Within r2SCAN meta-GGA, Au$_{2}$HfPd$_{3}$ (space group Cmmm, #65) is found to have a convex hull distance ΔE$_{hull}$ of 0.0 meV per atom, an energy of cohesion of 4.85 eV/atom, a Fermi-level density of states of 0.30 per eV per atom, a band-structure Sommerfeld coefficient γ$_{band}$ of 4.26 mJ/(mol K²), a crystal density of 15.05 g/cm^3 and a DFT+SOC formation energy of -0.610 eV/atom. Within r2SCAN meta-GGA, Au$_{3}$GeNa (space group Pa-3, #205) is found to have a convex hull distance ΔE$_{hull}$ of 0.0 meV per atom, an energy of cohesion of 3.30 eV/atom, a Fermi-level density of states of 0.11 per eV per atom, a band-structure Sommerfeld coefficient γ$_{band}$ of 1.25 mJ/(mol K²), a crystal density of 12.14 g/cm^3 and a DFT+SOC formation energy of -0.249 eV/atom. MoNbSi$_{4}$ (space group P2, #3) was studied in r2SCAN meta-GGA, where its convex hull distance ΔE$_{hull}$ equals 29 meV per atom, its energy of cohesion equals 5.60 eV/atom, its Fermi-level density of states equals 0.28 per eV per atom, its band-structure Sommerfeld coefficient γ$_{band}$ equals 3.96 mJ/(mol K²) and its crystal density equals 5.99 g/cm^3. Within r2SCAN meta-GGA, Mn$_{2}$Pt$_{8}$Zn (space group C2/m, #12) is found to have a convex hull distance ΔE$_{hull}$ of 73 meV per atom, an energy of cohesion of 5.28 eV/atom, a Fermi-level density of states of 0.71 per eV per atom, a band-structure Sommerfeld coefficient γ$_{band}$ of 18.3 mJ/(mol K²), a crystal density of 17.53 g/cm^3 and a DFT+SOC formation energy of -0.407 eV/atom. Within r2SCAN+rVV10, AgAu$_{4}$Ba$_{2}$Sb$_{3}$ (space group P-4m2, #115) is found to have a convex hull distance ΔE$_{hull}$ of 34 meV per atom, an energy of cohesion of 3.76 eV/atom, a Fermi-level density of states of 0.27 per eV per atom, a band-structure Sommerfeld coefficient γ$_{band}$ of 6.4 mJ/(mol K²), a crystal density of 9.98 g/cm^3 and a DFT+SOC formation energy of -0.634 eV/atom. PrNi3In6 (space group Pmmn) was studied in r2SCAN meta-GGA, where its convex hull distance ΔE$_{hull}$ equals 9 meV per atom, its Fermi-level density of states equals 0.42 per eV per atom, its band-structure Sommerfeld coefficient γ$_{band}$ equals 9.8 mJ/(mol K²) and its crystal density equals 8.39 g/cm^3. AgMg$_{2}$Zn$_{2}$ (space group C2/c, #15) was studied in r2SCAN meta-GGA, where its convex hull distance ΔE$_{hull}$ equals 74 meV per atom, its energy of cohesion equals 1.96 eV/atom, its Fermi-level density of states equals 0.26 per eV per atom, its band-structure Sommerfeld coefficient γ$_{band}$ equals 3.05 mJ/(mol K²) and its crystal density equals 5.46 g/cm^3. Within r2SCAN meta-GGA, B$_{6}$GdNi$_{12}$ (space group R-3m, #166) is found to have a convex hull distance ΔE$_{hull}$ of 0.0 meV per atom, an energy of cohesion of 5.50 eV/atom, a Fermi-level density of states of 0.47 per eV per atom, a band-structure Sommerfeld coefficient γ$_{band}$ of 21.3 mJ/(mol K²) and a crystal density of 8.18 g/cm^3. AuBa$_{2}$S$_{5}$U (space group Cmc2$_{1}$, #36) was studied in r2SCAN+rVV10, where its convex hull distance ΔE$_{hull}$ equals 26 meV per atom, its energy of cohesion equals 5.03 eV/atom, its Fermi-level density of states equals 0.35 per eV per atom, its band-structure Sommerfeld coefficient γ$_{band}$ equals 7.47 mJ/(mol K²), its crystal density equals 6.23 g/cm^3 and its DFT+SOC formation energy equals -1.744 eV/atom. AgLa$_{2}$Pd (space group P2$_{1}$/m, #11) was studied in r2SCAN meta-GGA, where its convex hull distance ΔE$_{hull}$ equals 17 meV per atom, its energy of cohesion equals 4.25 eV/atom, its Fermi-level density of states equals 0.92 per eV per atom, its band-structure Sommerfeld coefficient γ$_{band}$ equals 8.68 mJ/(mol K²) and its crystal density equals 7.52 g/cm^3. Within r2SCAN meta-GGA, Y2AsSe (space group P4/mmm) is found to have a convex hull distance ΔE$_{hull}$ of 10 meV per atom, an energy of cohesion of 5.38 eV/atom, a Fermi-level density of states of 0.31 per eV per atom, a band-structure Sommerfeld coefficient γ$_{band}$ of 2.88 mJ/(mol K²) and a crystal density of 5.69 g/cm^3. Within r2SCAN meta-GGA, Ca$_{2}$Ga$_{3}$Ir (space group R-3m, #166) is found to have a convex hull distance ΔE$_{hull}$ of 99 meV per atom, an energy of cohesion of 3.89 eV/atom, a Fermi-level density of states of 0.39 per eV per atom, a band-structure Sommerfeld coefficient γ$_{band}$ of 5.58 mJ/(mol K²), a crystal density of 7.11 g/cm^3 and a DFT+SOC formation energy of -0.583 eV/atom.